Sc2Te (Pnma) / r2SCAN / total spin moment per formula unit: 0.00 μB
AsCuIn2Te2 (Cc) / r2SCAN+rVV10 / total spin moment per formula unit: 0.00 μB
TiVO3 (R3c) / HSE06 / total spin moment per formula unit: 0.00 μB
Ba2FeTaO6 (barium iron tantalate) (Fm-3m) / PBEsol (remark: other calculations of this phase find no net moment) / total spin moment per formula unit: 4.99 μB
CLi7Pr2 (P21/m) / r2SCAN+rVV10 (remark: 4f moments left out) / total spin moment per formula unit: 0.00 μB
CsCl-type LuPd (Pm-3m) / r2SCAN+rVV10 / total spin moment per formula unit: 0.00 μB
Li2ZrF6 (dilithium hexafluorozirconate) (P-31m) / r2SCAN+rVV10 / total spin moment per formula unit: 0.00 μB
BaCu2Ti4 (Cmcm) / r2SCAN (remark: the magnetic order is undecided) / total spin moment per formula unit: 0.81 μB
PbMnCl6 (R-3m) / r2SCAN+rVV10 / total spin moment per formula unit: 0.00 μB
Ca3Fe4O9 (C2/m) / r2SCAN+U / total spin moment per formula unit: 0.00 μB
Co2Pd (P-3m1) / LDA / total spin moment per formula unit: 3.62 μB
CuFeI4 (I-4) / r2SCAN+U / total spin moment per formula unit: 0.00 μB
Bi2O2Te (bismuth oxytelluride) (I4/mmm) / r2SCAN / total spin moment per formula unit: 0.00 μB
Cl6CrMo (P-31m) / r2SCAN+U / total spin moment per formula unit: 0.00 μB
Fe7O8 (R-3m) / LDA (remark: another spin order may be lower) / total spin moment per formula unit: 4.17 μB
Pb2Se3Tl (Immm) / r2SCAN+rVV10 / total spin moment per formula unit: 0.00 μB
FeNi7Pt6 (P4/mmm) / r2SCAN (remark: another spin order may be lower) / total spin moment per formula unit: 10.91 μB
corundum-type vanadium trioxide / HSE06 (remark: other calculations of this phase find no net moment) / total spin moment per formula unit: 4.0 μB
CrGaV6 (Amm2) / r2SCAN / total spin moment per formula unit: 0.00 μB
Y5Pt3 (P63/mcm) / r2SCAN / total spin moment per formula unit: 0.00 μB
KAgI2 (Cmc21) / r2SCAN+rVV10 / total spin moment per formula unit: 0.00 μB
Fe5Ga2Al (I4/mmm) / r2SCAN / total spin moment per formula unit: 12.20 μB
Pb2(CN2)S (C2/m) / r2SCAN+rVV10 / total spin moment per formula unit: 0.00 μB
Nb3TaTe8 (P-6m2) / r2SCAN+rVV10 (remark: the magnetic order is undecided) / total spin moment per formula unit: 0.1 μB
Fe3Mg8Sn (P63cm) / PBE / total spin moment per formula unit: 0.00 μB
Cs2FeMoS4 (Fddd) / r2SCAN+rVV10 / total spin moment per formula unit: 2.0 μB
B2CNNa (Pmmn) / r2SCAN / total spin moment per formula unit: 0.00 μB
Ti11Ni9Pt4 (C2/c) / r2SCAN / total spin moment per formula unit: 0.00 μB
GeMn3 (P63/mmc) / SCAN+rVV10 / total spin moment per formula unit: 5.18 μB
double perovskite barium nickel tungstate / PBE+U / total spin moment per formula unit: 0.00 μB
Fe2In9Rb (Cmmm) / PBE / total spin moment per formula unit: 0.00 μB
Br3CrIn (P21/c) / r2SCAN+rVV10 / total spin moment per formula unit: 0.00 μB